Simulation summary

Calculations on Co4LuBaO7 (Pna21) with r²SCAN+U yield a unit cell volume of 695.2 Å³ and a number of atoms in the cell of 52.

With revPBE, we obtain for L12 Pd3V a unit cell volume of 60.36 Å³ and a number of atoms in the cell of 4.

With r²SCAN+rVV10, we obtain for SnLa6Se3S2 (C2/m) a unit cell volume (Z = 2) of 683.0 Å³.

Calculations on Y3CaH6 (R-3m) with r2SCAN yield a unit cell volume (hexagonal axes) of 430.5 Å³, a number of formula units Z of 3 and a volume per atom of 14.35 Å³.

Calculations on Co4NiTi (F-43m) with MACE-MPA-0 (machine-learned potential) yield a unit cell volume of 287.8 Å³ and a number of atoms in the cell of 24.

Calculations on Zn2BeSeTeS (Cm) with PBEsol yield a unit cell volume (Z = 4) of 506.6 Å³.

Calculations on InFe7N2 (Fm-3m) with PBEsol yield a unit cell volume of 425.5 Å³ and a number of formula units Z of 4.

With r2SCAN, we obtain for In3Cu2Ti3 (P-62m) a unit cell volume of 138.0 Å³ and a number of formula units Z of 1.

With SevenNet-l3i5 (machine-learned potential), we obtain for Ba4AsBiO (I4mm) a unit cell volume of 524.1 Å³ and a number of atoms in the cell of 14.

Calculations on Pb2AlFe4V (R-3m) with r2SCAN yield a unit cell volume (hexagonal axes, 24 atoms) of 328.3 Å³ and a volume per atom of 13.68 Å³.

With LDA, we obtain for TaLiO2 (R3m) a unit cell volume (hexagonal axes, 12 atoms) of 111.5 Å³.

With r2SCAN, we obtain for Zr6CoAl2 (P-62m) a unit cell volume (Z = 1) of 181.6 Å³.

With r2SCAN, we obtain for Hg4SSe2Te (R3m) a unit cell volume (hexagonal axes) of 721.6 Å³ and a number of atoms in the cell of 24.

Calculations on AlNiTi4 (I422) with HSE06 yield a unit cell volume (12 atoms) of 189.1 Å³.

Calculations on Li2NdTe2 (P-3m1) with r2SCAN yield a unit cell volume of 400.2 Å³ and a number of formula units Z of 3.

Calculations on NbSi3C4 (P3m1) with MACE-MPA-0 (machine-learned potential) yield a unit cell volume (Z = 1) of 92.72 Å³.

Calculations on YLaO3 (Imma) with r2SCAN yield a unit cell volume of 309.2 Å³, a number of formula units Z of 4 and a volume per atom of 15.46 Å³.

Calculations on Sn2GaY2As (Amm2) with PBE yield a unit cell volume (Z = 2) of 290.4 Å³.

Calculations on AlNiLi2O4 (P2/m) with r²SCAN+U yield a unit cell volume of 131.0 Å³, a number of atoms in the cell of 16 and a volume per atom of 8.190 Å³.

With LDA, we obtain for In3Al2Bi2 (C2/m) a unit cell volume (Z = 2) of 351.2 Å³.

Calculations on Zr2Ni3Si (P63/mmc) with r2SCAN yield a unit cell volume (12 atoms) of 167.8 Å³.

With r2SCAN, we obtain for In2Li3 (R-3m) a unit cell volume (hexagonal axes, Z = 3) of 284.2 Å³ and a volume per atom of 18.95 Å³.

Calculations on La4Ba2S5O3 (Cm) with PBEsol yield a unit cell volume (Z = 2) of 740.8 Å³.

Calculations on RbCs2Cu3P2 (R-3m) with HSE06 yield a unit cell volume (hexagonal axes, Z = 3) of 694.8 Å³.

With r2SCAN, we obtain for Co2UPa (C2) a unit cell volume (16 atoms) of 256.5 Å³.

Calculations on Zn2Ag2TeO6 (C2/m) with r2SCAN yield a unit cell volume of 306.3 Å³ and a number of atoms in the cell of 22.

Calculations on NbN (P63mc) with PBE yield a unit cell volume (4 atoms) of 52.85 Å³ and a volume per atom of 13.21 Å³.

With r²SCAN+rVV10, we obtain for BeCl2 (R3m) a unit cell volume (hexagonal axes, Z = 3) of 173.6 Å³ and a volume per atom of 19.29 Å³.

Calculations on CoHgC4N4Se4 (I-4) with HSE06 yield a unit cell volume of 690.4 Å³, a number of atoms in the cell of 28 and a volume per atom of 24.66 Å³.

With SG4, we obtain for MoTi (I4/mmm) a unit cell volume (Z = 8) of 249.0 Å³.

Calculations on MgScCsF6 (P312) with r2SCAN yield a unit cell volume (Z = 1) of 164.7 Å³ and a volume per atom of 18.30 Å³.

With PET-MAD-S 1.6 (machine-learned potential), we obtain for CsNaS (P4/nmm) a unit cell volume (Z = 2) of 179.4 Å³.